Calculated properties

When elpasolite-type (NH4)2NaGaF6 is calculated with r2SCAN, the electrons per atom (filled shells, H 1s) is 0.4, the band centre from the valence band top (filled shells, H 1s) is -5.56 eV, the electrons per atom (filled shells, F 2p) is 5.7 and the band centre from the valence band top (filled shells, F 2p) is -0.95 eV.

When LiCeO2 (P21/c) is calculated with r2SCAN+U and HSE06, the highest polar longitudinal frequency is 665 cm-1.

We ran r2SCAN on SmAsO4 (No. 141) (for T = 300 K) and found that its median free path (heat carriers) is 47 nm, its median speed (heat carriers) is 3.1 km/s and its median lifetime (heat carriers) is 14 ps.

When YPt2In (P63/mmc) is calculated with Eliashberg theory (on r2SCAN's linear response, with PBEsol's spin-orbit correction), the Sommerfeld coefficient γ in r2SCAN, with any correction for spin-orbit coupling is 8.63 mJ/(mol K²), the superconducting temperature by anisotropic Eliashberg theory in r2SCAN, with any correction for spin-orbit coupling is 0.6 K, the electron-phonon coupling λ is 0.47, the superconducting temperature by isotropic Eliashberg theory is 0.6 K, the London penetration depth without defects in r2SCAN, with any correction for spin-orbit coupling is 54 nm and the coherence length without defects in r2SCAN, with any correction for spin-orbit coupling is 829 nm.

We ran r2SCAN+rVV10 on MnInGaS4 (No. 160) and found that its exfoliation energy is 31.6 meV/Å², its exfoliation energy is 56 meV/atom, its exfoliation energy from a better stacking is 32.6 meV/Å², its layer states at Fermi level is 0.20 per eV per atom and its layer band overlap is 0.34 eV.

When S vacancy in MgGa2Se2S2 (R-3m) is calculated with r2SCAN+rVV10 with HSE06 band edges (remark: further charges may be stable), the transition level above valence band (+2/+1) is 0.81 eV, the transition level below conduction band (+2/+1) is 1.57 eV, the transition level above valence band (+1/0) is 0.85 eV and the transition level below conduction band (+1/0) is 1.53 eV.

When a Si–C defect pair (Si_Hf–C_O) in monoclinic HfO2 is calculated with r2SCAN, the transition level above valence band (+4/+3) is 1.73 eV, the transition level above valence band (+3/+2) is 1.91 eV and the transition level above valence band (+2/-2) is 2.59 eV.

We ran r2SCAN on Ca2RhSbO6 (No. 14) and found that its bulk modulus is 174 GPa.

We ran r2SCAN+rVV10 on VMoTe4 (No. 8) and found that its sizes of spin moments (with spin-orbit coupling, V) is 0.71 μB and its sizes of spin moments (with spin-orbit coupling, Mo) is 0.19 μB.

When Ag3TeSe4 (No. 65) is calculated with r2SCAN+rVV10, the density is 7.30 g/cm³, the energy above competing phases is 24 meV/atom, the cohesive energy is 2.91 eV/atom and the states at Fermi level is 0.45 per eV per atom.

When CsLi2SbS4 (No. 121) is calculated with r2SCAN+rVV10, the mean electron mass is 0.77 electron masses.

When Sc2S3 (No. 70) (under biaxial strain of +2.4% in the (001) plane) is calculated with r2SCAN, the volume is 22 Å³ per atom.